- Ba7SrW8N24 in P1: HSE unit cell volume 662.4 Å³, number of atoms in the cell 40
- CdHg3S4 in P3m1: PET-OMat-S (machine-learned potential) unit cell volume 214.2 Å³, number of formula units Z 1
- MgZr4Zn in P4/mmm: HSE unit cell volume 132.0 Å³, number of formula units Z 1
- Sc2VCo3 in P63/mmc: r²SCAN unit cell volume (12 atoms) 165.2 Å³
- NbRh4Al5 in P4/mmm: GGA-PBEsol unit cell volume 137.8 Å³, number of formula units Z 1, volume per atom 13.78 Å³
- Rb2KNbO4 in I-42m: r²SCAN unit cell volume 376.0 Å³, number of formula units Z 2
- Lu2InGaO6 in P-6m2: SevenNet-0 (machine-learned potential) unit cell volume 131.2 Å³, number of atoms in the cell 10
- Na2MgSiSe4 in I-4: r2SCAN+rVV10 unit cell volume 415.8 Å³, number of atoms in the cell 16, volume per atom 25.99 Å³
- Ga3Al in Cm: r2SCAN+rVV10 unit cell volume 152.7 Å³, number of formula units Z 2
- Ba2CoSbO6 in Amm2: r2SCAN+U unit cell volume 1102 Å³, number of atoms in the cell 80
- rutile-type SiO2: revPBE+D3(BJ) unit cell volume (6 atoms) 46.68 Å³
- MnSc2O4 in Fd-3m: r2SCAN+U+rVV10 unit cell volume (56 atoms) 686.0 Å³